Simulation summary

(211) Ba$_5$Ga$_2$ surface in Ibam | RPBE | non-dissociative N$_2$ adsorption energy with the RPBE functional: -0.93 eV
(110) ScRu$_2$Sn surface in Fm$\bar{3}$m | RPBE | non-dissociative N$_2$ adsorption energy with the RPBE functional: -1.00 eV
Pr3Ni4Ga4 in I-43m, (211) surface | RPBE | non-dissociative N$_2$ adsorption energy with the RPBE functional: -0.62 eV
(131) CaYNi$_4$Si$_4$ surface in Cmmm | RPBE | non-dissociative N$_2$ adsorption energy with the RPBE functional: -0.28 eV
(100) La$_4$GeSe$_3$ surface in I4/mmm | RPBE | non-dissociative N$_2$ adsorption energy with the RPBE functional: -0.17 eV